{"compound": "triclinic Co8OsO4(SO4)7", "space_group": "No. 1", "method": "r2SCAN+U", "density ρ [g cm⁻³]": 4.27, "energy above the convex hull of competing phases [meV atom⁻¹]": 103}
{"compound": "La5Ge2Sb", "space_group": "I4/mcm", "method": "r2SCAN meta-GGA", "site-resolved magnetic moment (Ge) [μB]": -0.05}
{"compound": "tetragonal Ir3PtGa4", "space_group": "No. 123", "method": "r2SCAN meta-GGA", "CIE 1976 lightness": 76, "CIELAB a*": 3, "colour coordinate b*": 8, "C* (CIELAB color)": 9}
{"compound": "monoclinic Ba3Sr4Ca4", "space_group": "No. 12", "method": "r2SCAN meta-GGA", "cohesive energy of the solid [eV/atom]": 1.93, "density ρ [g cm⁻³]": 2.65}
{"compound": "TiAl/SiGe (110)", "method": "r2SCAN meta-GGA", "interfacial energy [J m⁻²]": 0.25}
{"compound": "SrYbH2Cl2", "space_group": "P4mm", "method": "r2SCAN meta-GGA", "average volume of strontium atoms by Bader partitioning [Å³]": 17.4, "average volume of ytterbium atoms by Bader partitioning [Å³]": 16.4, "average volume of hydrogen atoms by Bader partitioning [Å³]": 10.1, "average volume of chlorine atoms by Bader partitioning [Å³]": 26.5}
{"compound": "GdCr2Si2", "space_group": "I4/mmm", "method": "r2SCAN meta-GGA", "unscreened intraband plasma energy [eV]": 3.10, "minimum unscreened ħω_p over polarizations [eV]": 2.73, "energy of the lowest plasmon mode [eV]": 16.80, "fraction of incident sunlight absorbed by an opaque specimen [%]": 52, "visible light transmission (VLT) through a 10 nm film [%]": 24, "width of the energy range where the principal components of Re ε differ in sign [eV]": 0.00}
{"compound": "orthorhombic Hf2Ni3Si4", "space_group": "No. 64", "method": "r2SCAN meta-GGA", "imaginary part of the interband dielectric function at 0.5 eV": 46, "imaginary part of the interband dielectric function at 0.75 eV": 35, "imaginary part of the interband dielectric function at 1 eV": 31, "imaginary part of the interband dielectric function at 1.25 eV": 29, "imaginary part of the interband dielectric function at 1.5 eV": 27, "imaginary part of the interband dielectric function at 2 eV": 18}
{"compound": "huntite (CaMg3(CO3)4)", "system": "calcium self-interstitial (Ca_{i})", "method": "r2SCAN with HSE06 band edges", "remark": "further charges may be stable", "(0/1+) thermodynamic transition level above the valence band edge [eV]": 4.91, "(0/1+) thermodynamic transition level below the conduction band edge [eV]": 2.13}
{"compound": "rhombohedral Na2Ag3Cd", "space_group": "No. 166", "method": "r2SCAN meta-GGA", "plasma frequency [eV]": 4.51, "Fermi-surface rms average of vF [×10⁵ m/s]": 7.87, "product of resistivity and mean free path [×10⁻¹⁶ Ω m²]": 20.3, "ωp,min [eV]": 4.43, "maximum plasma frequency [eV]": 4.55, "ρλ product along the best axis [×10⁻¹⁶ Ω m²]": 19.9}
{"compound": "monoclinic Tl3NiCl6", "space_group": "No. 14", "method": "r2SCAN+U+rVV10", "site-resolved magnetic moment (Ni) [μB]": 1.57}
{"compound": "hexagonal Sr3Ca2Sb3", "space_group": "No. 193", "method": "r2SCAN+rVV10", "d(log moment)/d(log volume)": -0.06, "modulus of hydrostatic compression [GPa]": 35.5}
{"compound": "monoclinic NiIBr4", "space_group": "No. 15", "method": "r2SCAN+U+rVV10", "size of the spin moment per nickel atom with spin-orbit interaction included [μB]": 1.53, "size of the spin moment per iodine atom with spin-orbit interaction included [μB]": 0.19, "total spin moment (SOC included) [μB per formula unit]": 1.15}
{"compound": "cubic Ag3NbTe4", "space_group": "No. 215", "method": "r2SCAN meta-GGA", "powder d_eff [pm/V]": 9.20, "largest second-harmonic generation d coefficient for all-parallel polarisations [pm/V]": 12.6, "refractive index": 2.686, "Miller δ [pm/V]": 0.038}
{"compound": "trigonal Ni2Cu", "space_group": "No. 164", "method": "r2SCAN meta-GGA", "cell volume per atom [Å³/atom]": 10.8}
{"compound": "orthorhombic ZrNbW14", "space_group": "No. 65", "method": "r2SCAN meta-GGA", "formation energy [eV/atom]": 0.01}